With DFT-r2SCAN, we obtain for 28.6Nb$_{2}$O$_{5}$-42.9HfO$_{2}$-14.3La$_{2}$O$_{3}$-14.3TiO$_{2}$ glass (mol%) (remark: a learned potential made the glass) a static dielectric constant of 23.3. With DFT-r2SCAN, we obtain for 81HfO$_{2}$-10SiO$_{2}$-9ZrO$_{2}$ glass (mol%) (remark: a learned potential made the glass) a static dielectric constant of 17.888. With DFT-r2SCAN, we obtain for 78SiO$_{2}$-22GeO$_{2}$ glass (mol%) (remark: a learned potential made the glass) a static dielectric constant of 4.197. Calculations on 43.9Ta$_{2}$O$_{5}$-36.4MgO-7.6Al$_{2}$O$_{3}$-12.1SiO$_{2}$ glass (mol%) with DFT-r2SCAN (remark: a learned potential made the glass) yield a static dielectric constant of 12.468. With DFT-r2SCAN, we obtain for 74.2ZrO$_{2}$-25.8Ta$_{2}$O$_{5}$ glass (mol%) (remark: a learned potential made the glass) a static dielectric constant of 20.847. With DFT-r2SCAN, we obtain for 34.2Ta$_{2}$O$_{5}$-38.9MgO-16.1SiO$_{2}$-10.7HfO$_{2}$ glass (mol%) (remark: a learned potential made the glass) a static dielectric constant of 14.209. Calculations on Ge$_{28}$Se$_{37}$S$_{35}$ glass with DFT-r2SCAN (remark: a learned potential made the glass) yield a static dielectric constant of 6.602. Calculations on 60.4HfO$_{2}$-30.2TiO$_{2}$-4.2Nb$_{2}$O$_{5}$-5.2GeO$_{2}$ glass (mol%) with DFT-r2SCAN (remark: a learned potential made the glass) yield a static dielectric constant of 20.9.